At the DFT-PBEsol level, Dy2 Mg1 Se4 (Fd-3m, No. 227) shows a PBEsol bandgap without the f bands for the valence state in the Hubbard-I approximation of 1.1 eV.